First-principles data

VZrTeS7 (space group P1, triclinic)
functional: SevenNet-l3i5 (machine-learned potential)
conventional cell volume: 205.8 Å³
number of formula units Z: 1

GaIn3AsP3 (space group R3m, rhombohedral)
functional: BLYP
unit cell volume (hexagonal axes, 24 atoms): 657.3 Å³

infinite-layer CuCaO2
functional: GGA-PBEsol
volume of the conventional unit cell: 45.87 Å³
number of atoms in the cell: 4

YCuCl4 (space group I-4, tetragonal)
functional: GGA-PBEsol
remark: doubtful: it relaxed to a cell whose proportions differ from the given one's by over 8%
cell volume V (12 atoms): 331.9 Å³
volume per atom: 27.66 Å³

CuNb (space group P-6m2, hexagonal)
functional: r²SCAN
unit-cell volume (2 atoms): 30.29 Å³

WSTe (space group R3m, rhombohedral)
functional: BEEF-vdW
unit cell volume (hexagonal axes, 18 atoms): 417.2 Å³
volume per atom: 23.18 Å³

SnZnTi2 (space group I-4m2, tetragonal)
functional: r²SCAN
cell volume (Z = 2): 139.2 Å³
volume per atom: 17.40 Å³

Cr2MgSe4 (space group Fd-3m, cubic)
functional: r²SCAN
cell volume V: 1229 Å³
number of atoms in the cell: 56

GaInCu2O4 (space group C2/m, monoclinic)
functional: r²SCAN+rVV10
cell volume: 194.4 Å³
number of atoms in the cell: 16
volume per atom: 12.15 Å³

ZnCoO2 (space group P3m1, trigonal)
functional: rigid-ion Morse (force field)
conventional cell volume (12 atoms): 141.5 Å³

TcCu16Y7O32 (space group C2, monoclinic)
functional: r²SCAN+U
cell volume V (Z = 2): 1197 Å³

NiSr2Si3 (space group P-62m, hexagonal)
functional: r²SCAN
unit cell volume (18 atoms): 395.9 Å³
volume per atom: 21.99 Å³

ZnZrO3 (space group R-3)
functional: GGA-PBEsol
unit cell volume (hexagonal axes): 347.3 Å³
number of atoms in the cell: 30
volume per atom: 11.58 Å³

MoP4 (space group C2/c)
functional: HSE
unit-cell volume: 319.3 Å³
number of atoms in the cell: 20
volume per atom: 15.97 Å³

LiCu2VSe4 (space group P-42m)
functional: mBEEF
cell volume (8 atoms): 193.3 Å³

CaBaS2 (space group R-3m, rhombohedral)
functional: LDA
unit-cell volume (hexagonal axes): 313.5 Å³
number of formula units Z: 3
volume per atom: 26.13 Å³

Sn4GeSi4C3 (space group Cm)
functional: GGA-PBE
unit-cell volume: 467.2 Å³
number of formula units Z: 2

Ba2SbBr (space group R-3m, rhombohedral)
functional: SevenNet-0 (machine-learned potential)
unit cell volume (hexagonal axes, Z = 3): 499.4 Å³
volume per atom: 41.62 Å³

Hg5Se2Te3 (space group R3m, rhombohedral)
functional: GAM
unit-cell volume (hexagonal axes): 1105 Å³
number of formula units Z: 3

Ni6GeAs (space group P4/mmm, tetragonal)
functional: N12
unit cell volume: 87.44 Å³
number of atoms in the cell: 8

Rb2MnF4 (rubidium tetrafluoromanganate(II)) (space group I4/mmm, tetragonal)
functional: PET-OMat-S (machine-learned potential)
volume of the conventional unit cell: 261.3 Å³
number of atoms in the cell: 14

TlFeRuTa (space group F-43m, cubic)
functional: optB88-vdW
volume of the unit cell: 252.2 Å³
number of atoms in the cell: 16

Ga3Ag4 (space group Cm, monoclinic)
functional: PET-MAD-S 1.6 (machine-learned potential)
cell volume V (14 atoms): 240.3 Å³

TaWSe5 (space group C2/c)
functional: GAM
unit cell volume: 726.1 Å³
number of atoms in the cell: 28

layered TiLiO2
functional: r²SCAN
conventional cell volume (hexagonal axes): 109.6 Å³
number of atoms in the cell: 12

SnPbSi3Ge5 (space group Cm)
functional: LDA
unit cell volume: 465.0 Å³
number of atoms in the cell: 20
volume per atom: 23.25 Å³

Sc2Ru4GaTl (space group P4/mmm)
functional: PET-MAD-S 1.6 (machine-learned potential)
cell volume: 126.3 Å³
number of formula units Z: 1
volume per atom: 15.79 Å³

NH4CdCl3-type rubidium lead iodide
functional: GGA-PBEsol
unit cell volume: 836.7 Å³
number of formula units Z: 4

ReNb2WS8 (space group Pmm2, orthorhombic)
functional: r²SCAN+D3(BJ)
unit cell volume (12 atoms): 220.6 Å³
volume per atom: 18.38 Å³

epsilon′-iron monohydride
functional: GGA-PBEsol
volume of the unit cell (8 atoms): 50.17 Å³

In2Sb2Se3Te3 (space group Imm2, orthorhombic)
functional: PET-OMat-S (machine-learned potential)
unit cell volume: 585.8 Å³
number of formula units Z: 2

VTiZr2N4 (space group P3m1, trigonal)
functional: HSE
unit cell volume (Z = 1): 82.84 Å³